When TiNbMnRh (P4mm) is calculated with r2SCAN, the elastic constant (C11) is 278 GPa, the elastic constant (C12) is 85.1 GPa, the elastic constant (C13) is 113 GPa, the elastic constant (C33) is 202 GPa, the elastic constant (C44) is 101 GPa and the elastic constant (C66) is 52.1 GPa.
When platinum diarsenide (Pa-3) is calculated with vdW-DF3-opt2, the longitudinal speed of sound is 4.97 km/s, the transverse speed of sound is 2.88 km/s and the Debye temperature is 359 K. Experimentally, it has a Debye temperature of 325 K (approximate).
We ran r2SCAN on Gd6MoO12 (R-3) (at 300 K) and found that its frequency below which heat is carried in 100 nm grains (50%) is 58 cm-1 and its frequency below which heat is carried in 100 nm grains (90%) is 210 cm-1.
When a Ge-on-Zn antisite in ordered ZnGe0.5Si0.5N2 (I-4) (2a site (0, 0, 0), in equilibrium with the host's decomposition products) is calculated with r2SCAN with HSE06 band edges, the formation energy with Fermi level in mid gap is 1.12 eV.
We ran LDA on InSn5 (Cmmm) (remark: doubtful: it includes the strain energy of another functional's geometry) and found that its energy of formation is 0.0 eV per atom.
When NiCu2Zn (P4/mmm) is calculated with r2SCAN, the shear modulus is 69.7 GPa, the Young's modulus is 184 GPa, the Poisson ratio is 0.32, the density is 9.06 g/cm³, the hydrostatic bulk modulus is 167 GPa and the universal anisotropy index is 1.5.
When Mg2PdCu2 (R-3m) is calculated with r2SCAN, the absorption of a small sphere in water (400 to 700 nm) is 31 μm²/μm³ and the absorption of a small sphere in water (700 to 1350 nm) is 2.5 μm²/μm³.
We ran HSE06 on Ba3PbFe2O9 (P-3m1) and found that its calculated band gap is 0.0 eV.
We ran r2SCAN+rVV10 on NbSi2(10-10) deposited on Sb2Se3(100) and found that its shortest distance across is 2.40 Å and its interface dipole is -0.70 eV.
We ran r2SCAN on a LaAlTeO6(10-12) slab (P-31c) and found that its surface energy is 1.1 J/m².
We ran r2SCAN+rVV10 on Bi2Sn3Te6 (R-3m) and found that its density is 6.97 g/cm³, its energy above competing phases is 0 meV/atom and its cohesive energy is 3.02 eV/atom.
When conduction-band electrons in orthorhombic silicon disulfide is calculated with r2SCAN with spin–orbit coupling, the highest power factor over relaxation time (300 K) is 7.7 ×10¹⁰ W/(m K² s), the highest power factor over relaxation time (600 K) is 19 ×10¹⁰ W/(m K² s) and the highest power factor over relaxation time (900 K) is 32 ×10¹⁰ W/(m K² s).
When Tl2SrPu3O12 (P-1) is calculated with r2SCAN+U, the net moment is 0.1 μB per atom.
We ran r2SCAN+rVV10 on Pb3GeSe4 (R3m) and found that its electron mass (in the ab plane) is 0.17 m_e and its electron mass (along c) is 0.18 m_e.
When Cu2CdSiSe2S2 (C2) is calculated with r2SCAN+rVV10, the energy of formation is -0.5 eV per atom.
When PaRh2Pt (P4/mmm) is calculated with r2SCAN, the electrons per atom (filled shells, Pa 6d) is 3.2, the band centre from the Fermi level (filled shells, Pa 6d) is -3.64 eV, the electrons per atom (filled shells, Pa 5f) is 1.7, the band centre from the Fermi level (filled shells, Pa 5f) is -2.34 eV, the electrons per atom (filled shells, Rh 4d) is 8.2 and the band centre from the Fermi level (filled shells, Rh 4d) is -2.65 eV.
When a random substitutional alloy of Cu2Hg0.5Mn0.5GeS4 (Pmn2_1) is calculated with r2SCAN, the mixing energy is 1.7 meV/atom, the interaction parameter is 0.055 eV per shared site, the net spin moment is 0.00 μB/atom, the density is 4.86 g/cm³ and the volume above Vegard's law is 0.0 %.
We ran r2SCAN on manganese pyrovanadate (C2/c) (remark: doubtful) and found that its hole mass (harmonic mean over directions) is 1.151 m_e.
We ran r2SCAN+rVV10 on CsSmSiS4 (P2_12_12_1) and found that its shear modulus is 14.3 GPa, its Young's modulus is 36.5 GPa, its Poisson ratio is 0.27, its density is 3.87 g/cm³, its hydrostatic bulk modulus is 26.4 GPa and its universal anisotropy index is 0.85. Measurements on CsSmSiS4 (orthorhombic) find a density of 3.814 g/cm³ (single crystal, X-ray density).
We ran r2SCAN+U on rubidium vanadyl phosphate (P2_12_12_1) and found that its isochoric specific heat at 298 K is 0.557 J/(g K).
When ordered Cs0.5Na0.5BiTi2O6 (Amm2) (biaxially strained by -1.5% in the (001) plane) is calculated with PBEsol, the volume is 14 Å³ per atom.
When ordered Sc3Hf1.5Zr0.5 (P2_1/m) is calculated with r2SCAN, the states at Fermi level with spin-orbit coupling is 1.09 per eV per atom and the cohesive energy with spin-orbit coupling is 4.71 eV/atom.
We ran r2SCAN on the (110) surface of NaAu2 (Fd-3m) (ending in half a plane of Au over NaAu) and found that its outer atoms move out from slab middle (Au) is -0.19 Å.
When ZrSi2 on diamond(001) is calculated with r2SCAN with HSE06 band edges (remark: this method failed its lab check), the electron barrier is 3.57 eV and the hole barrier is 1.72 eV.
When BaLaAgO2 (Cmcm) is calculated with r2SCAN, the net moment is 0.0 μB per atom.
When ZrAuSb (Pnma) is calculated with PBEsol, the energy of formation is -0.5 eV per atom.
When Rb3YF7 (Cm) is calculated with r2SCAN, the electron density of states mass is 3.8 m_e, the effective density of conduction states at 300 K is 1.8e+20 per cm³, the hole mass is 19 m_e, the hole density of states mass is 15 m_e, the effective density of valence states at 300 K is 1.5e+21 per cm³ and the distance to the next valence band of its spin is 0.11 eV.
We ran r2SCAN+rVV10 on CsTlGa2I8 (P-3) and found that its energy of formation is -0.8 eV per atom.
We ran r2SCAN+SOC on a neutral H interstitial in Nb14RuPt (Cmmm) (32-atom cell, from the pure elements) (remark: doubtful: it includes the strain energy of another functional's geometry) and found that its defect formation energy is -0.4 eV.
We ran r2SCAN+rVV10 on Tl2PbTcBr8 (P2/m) and found that its quadrupole coupling size (Tc) is 14.3 MHz and its highest NQR line (Tc) is 2.39 MHz.
When Cu(111) on Nd2O2Se(0001) is calculated with r2SCAN+rVV10 with HSE06 band edges (remark: this method failed a lab check: a barrier's change between two metals on one substrate; 4f levels left out), the electron barrier is 1.39 eV and the hole barrier is 1.59 eV.
When a N-for-O substitution in scheelite lutetium niobate is calculated with r2SCAN with HSE06 band edges (remark: further charges may be stable), the transition level above valence band (+3/+2) is 1.02 eV, the transition level below conduction band (+3/+2) is 4.33 eV, the transition level above valence band (+2/-1) is 1.89 eV and the transition level below conduction band (+2/-1) is 3.46 eV.